First-principles data

tetragonal DyPt2Si2 (P4/nmm, no. 129) was studied in r2SCAN (remark: metallic, and in good metals electrons carry most of the heat), where its bulk over shear modulus equals 4.39, its longitudinal sound speed equals 4.32 km/s, its transverse sound speed equals 1.80 km/s, its mean sound speed equals 2.04 km/s, its Debye temperature equals 236 K and its minimum lattice thermal conductivity equals 0.67 W/(m K).
Within r2SCAN, triclinic AlGe (P-1, no. 2) is found to have a bulk over shear modulus of 1.42, a longitudinal sound speed of 5.57 km/s, a transverse sound speed of 3.35 km/s, a mean sound speed of 3.71 km/s, a Debye temperature of 399 K and a minimum lattice thermal conductivity of 0.89 W/(m K).
orthorhombic NbAsTe (Immm, no. 71) was studied in r2SCAN (remark: metallic, and in good metals electrons carry most of the heat), where its bulk over shear modulus equals 1.68, its longitudinal sound speed equals 4.73 km/s, its transverse sound speed equals 2.72 km/s, its mean sound speed equals 3.03 km/s, its Debye temperature equals 325 K and its minimum lattice thermal conductivity equals 0.74 W/(m K).
orthorhombic AuAsS (Pca21, no. 29) was studied in r2SCAN+rVV10, where its bulk over shear modulus equals 2.22, its longitudinal sound speed equals 3.12 km/s, its transverse sound speed equals 1.65 km/s, its mean sound speed equals 1.85 km/s, its Debye temperature equals 197 K and its minimum lattice thermal conductivity equals 0.46 W/(m K).